First-principles data

When LiScSi2 (No. 62) (spin-orbit: if heavy) is calculated with phonons alone in r²SCAN, at 300 K, the phonon-limited resistivity at 300 K in r2SCAN, with any correction for spin-orbit coupling is 58.34 μΩ cm and the mean free path of electrons at 300 K in r2SCAN, with any correction for spin-orbit coupling is 3.8 nm.